DFT results

r2SCAN+rVV10 shifted to the HSE06 gap predicts that TlGdS₂ (#194) has a computed onset above band gap of 1.02 eV, an onset of direct absorption at 10 per μm of 3.52 eV, a direct absorption at 589 nm of 0.00 per μm and an efficiency of an ideal solar cell 0.5 μm thick by direct absorption of 2.5 %. HSE06 predicts that the (0001) facet of Fe₃Pt (#166) (thickness t = 5.2 Å) (remark: doubtful: it includes the strain energy of another functional's geometry) has a surface energy of 2.1 J/m2. OFR2 predicts that the Hg_In defect in Mg₃La₃AuIn₂ (#157) (1/12 substitution) (remark: doubtful: it includes the strain energy of another functional's geometry) has a substitution energy of 0.2 eV. AM05 gives Hf₂TaVCr₈ (#115) a computed band gap of 0.0 eV. r2SCAN+D4 predicts that MgSiF₆ (#225) has a static dielectric constant of 4. r2SCAN gives LiSrInF₆ (#149) a field gradient Vzz (F) of 6.66 ×10²¹ V/m² and a field gradient's asymmetry (F) of 0.35. r2SCAN predicts that ScFe₆In₆ (#71) has a net magnetic moment of 1.1 μB/atom. r2SCAN+rVV10 predicts that Cs₂SrMgAs₂ (#115) has a distance to the next valence band of 0.32 eV.